Simulation summary

| Crystal | Symmetry | System | Theory | Result |
|---|---|---|---|---|
| Ni2SiO4 | Fd-3m | u: 6.0, double counting: following, bands: r2scan, kelvin: 600 | r²SCAN+DMFT at 600 K with U = 6 eV, paramagnetic | paramagnet's gap by DMFT 4.5 eV; paramagnet's largest lasting local moment along one axis by DMFT 1.84 μB; largest instantaneous local moment along one axis by DMFT 1.88 μB |
| L12 Mn3Sb | Pm-3m | double counting: fixed, bands: pbesol, kelvin: 600 | PBEsol+DMFT at 600 K with a fixed double counting, paramagnetic | paramagnet's gap by DMFT 0.0 eV; paramagnet's largest lasting local moment along one axis by DMFT 3.43 μB; largest instantaneous local moment along one axis by DMFT 3.60 μB |
| Fe2Co3Al | P-3m1 | double counting: fixed, bands: r2scan, kelvin: 600 | r²SCAN+DMFT at 600 K with a fixed double counting, paramagnetic | paramagnet's gap by DMFT 0.0 eV; paramagnet's largest lasting local moment along one axis by DMFT 2.49 μB; largest instantaneous local moment along one axis by DMFT 2.73 μB |
| TiMnSb | P4/nmm | - | PBEsol+DMFT at 600 K with a fixed double counting, paramagnetic | paramagnet's gap by DMFT 0.0 eV; largest instantaneous local moment along one axis by DMFT 3.06 μB; paramagnet's largest lasting local moment along one axis by DMFT 2.58 μB |